DFT results

| Formula | Symmetry | Method | Remark | Result |
|---|---|---|---|---|
| Ga2AsSb | #156 | PET-OMat-S+D3(BJ) (machine-learned potential) | - | unit cell volume 310.4 Å³; number of formula units Z 3 |
| niobium(IV) sulfide | #166 | GFN1-xTB (tight binding) | - | unit cell volume (hexagonal axes, Z = 3) 144.6 Å³ |
| MgScPt | #11 | rev-vdW-DF2 | - | unit cell volume (6 atoms) 112.3 Å³ |
| cubic titanium disulphide | - | PET-OMAD-S+D3(BJ) (machine-learned potential) | - | unit cell volume 831.1 Å³; number of formula units Z 16; volume per atom 17.31 Å³ |
| lithium metatantalate | #167 | r²SCAN+D3(BJ) | - | unit cell volume (hexagonal axes, 30 atoms) 315.1 Å³ |
| Mg2Pb2Zn3S7 | #8 | PBEsol | - | unit cell volume 652.0 Å³; number of atoms in the cell 28; volume per atom 23.29 Å³ |
| SnGeO4 | #113 | r²SCAN | - | unit cell volume (12 atoms) 127.8 Å³; volume per atom 10.65 Å³ |
| CoPtPd2Si4 | #6 | PBEsol | - | unit cell volume 110.5 Å³; number of atoms in the cell 8; volume per atom 13.81 Å³ |
| Zr8CN | #225 | OFR2 | - | unit cell volume (40 atoms) 762.6 Å³ |
| La3AlSn3 | #12 | r²SCAN+rVV10 | - | unit cell volume (28 atoms) 818.2 Å³ |
| Sc3Au4Zn2Ga2 | P-3m1 | r²SCAN | - | unit cell volume 205.6 Å³; number of atoms in the cell 11; volume per atom 18.69 Å³ |
| Pd3Zn2In | P4/mmm | r²SCAN | - | unit cell volume 90.98 Å³; number of formula units Z 1 |
| Re3Mn3In2C2 | #115 | r²SCAN | not the ground state; doubtful | unit cell volume 138.8 Å³; number of formula units Z 1; volume per atom 13.88 Å³ |
| Ag2Zn2AlGaTe6 | #1 | PET-MAD-S 1.6 (machine-learned potential) | - | unit cell volume 360.7 Å³; number of formula units Z 1 |
| InGaN2 | #156 | AM05 | - | unit cell volume 53.80 Å³; number of atoms in the cell 4 |
| Ta5Nb3N6 | #12 | r²SCAN+SOC | - | unit cell volume 330.2 Å³; number of formula units Z 2 |